compound; space group; method; magnetic moment [Bohr magnetons per atom]
CoGa2TiO6; C2/c; r2SCAN+U; 0.00